Computed values

We ran r2SCAN with HSE06 band edges on a substitutional zirconium impurity at the lithium site (Zr_Li) in LiNbO3-type LiO3Ta and found that its number of singly occupied orbitals in the +3 charge state is 0.00, its number of singly occupied orbitals in the +2 charge state is 1 and its number of singly occupied orbitals in the +1 charge state is 0.00.

We ran r²SCAN on the Sr-Pd-Zn compound SrPdZn11 (C2/m) and found that its volume-normalized absorption cross section of a small nanosphere in water (400–700 nm) is 13 μm²/μm³ and its volume-normalized absorption cross section of a small nanosphere in water (700–1350 nm) is 2.8 μm²/μm³.

When yttrium silver silicide (YAg6Si2) (P4/mmm) is calculated with r²SCAN, the Y 4d partial density of states at the Fermi level per eV per Y atom is 0.57, the Ag 4d partial density of states at the Fermi level per eV per Ag atom is 0.050 and the Si 3p partial density of states at the Fermi level per eV per Si atom is 0.28.

When HfRh2 (Pnma) is calculated with r²SCAN, the CIELAB lightness L* is 78, the a* coordinate in CIELAB color space is 0.00, the CIELAB b* is 4 and the chroma (C*ab) is 4.